{"formula": "vanadium antimonate", "sg": "P2₁/c, monoclinic", "xc": "r2SCAN+rVV10", "shear modulus of elasticity [GPa]": 18, "Young's modulus [GPa]": 44}
{"formula": "ErZn12", "sg": "I4/mmm", "xc": "r²SCAN", "shear modulus of elasticity [GPa]": 60.9, "Young's modulus [GPa]": 151, "Poisson's ratio σ": 0.24, "ρ [g/cm³]": 8.12, "bulk modulus under hydrostatic loading [GPa]": 96.2, "universal anisotropy index A^U": 0.18}